Calculated properties

Formula & Symmetry & System & Theory & Result \\
\hline
WRuIrCo & Pmmm, orthorhombic & - & optB88-vdW & lowest optical phonon at the zone centre (negative if imaginary) 85.04 cm⁻¹ \\
NbIr₃ & Pm-3m, cubic & - & r²SCAN & lowest optical phonon at the zone centre (negative if imaginary) 135.4 cm⁻¹; electron-phonon coupling constant λ 0.225; electrons' mean free path at 300 K 20.23 nm \\
CuI & Cmcm, orthorhombic & - & PBEsol & lowest optical phonon at the zone centre (negative if imaginary) -45.49 cm⁻¹ \\
CdAg₂S₂ & P-3m1, trigonal & - & vdW-DF-C09 & lowest optical phonon at the zone centre (negative if imaginary) 87.01 cm⁻¹ \\
Rb2SiF6 & Fm-3m & - & PBEsol & lowest optical phonon at the zone centre (negative if imaginary) 68.47 cm⁻¹ \\
Ga₂Cu & P-3m1, trigonal & - & PBEsol & lowest optical phonon at the zone centre (negative if imaginary) 76.52 cm⁻¹ \\
inverse perovskite LiBaF₃ & - & at 2 GPa & PBEsol & lowest optical phonon at the zone centre (negative if imaginary) 141.9 cm⁻¹; mean lattice thermal conductivity at 300 K 3.482 W/(m K); mean lattice thermal conductivity at 300 K with a single isotope of each element 3.494 W/(m K) \\
Mo3Ir & Pm-3n & - & PBEsol & lowest optical phonon at the zone centre (negative if imaginary) 89.10 cm⁻¹ \\
fluorite-type SrCl2 & Fm-3m & +3% biaxial strain in the (001) plane & PET-OMat-S (machine-learned potential) & lowest optical phonon at the zone centre (negative if imaginary) 108.4 cm⁻¹ \\
KCd4P3 & R-3m & -3% biaxial strain in the (0001) plane & PBEsol & lowest optical phonon at the zone centre (negative if imaginary) 45.41 cm⁻¹ \\
NaZnGe & P4/nmm, tetragonal & - & r²SCAN & lowest optical phonon at the zone centre (negative if imaginary) 90.07 cm⁻¹ \\
calcite (CaCO₃) & - & ε_biax = -0.8% in the (0001) plane & PBEsol & lowest optical phonon at the zone centre (negative if imaginary) 94.32 cm⁻¹ \\
hcp Al & P6₃/mmc, hexagonal & [1-100]–[11-20] shear strain: +3% & LDA & lowest optical phonon at the zone centre (negative if imaginary) 144.6 cm⁻¹ \\
Ti2VCN2 & I4mm & - & PBEsol & lowest optical phonon at the zone centre (negative if imaginary) 214.6 cm⁻¹ \\
Mg2Si & Fm-3m & -1% biaxial strain in the (110) plane & PBEsol & lowest optical phonon at the zone centre (negative if imaginary) 260.1 cm⁻¹ \\
Ga₂AlP₂As & Cm, monoclinic & - & PBEsol & lowest optical phonon at the zone centre (negative if imaginary) 87.89 cm⁻¹; mean electronic relative permittivity 10.49; mean lattice thermal conductivity at 300 K 29.63 W/(m K); mean lattice thermal conductivity at 300 K with a single isotope of each element 30.22 W/(m K); long-wavelength refractive index (mean over directions) 3.239 \\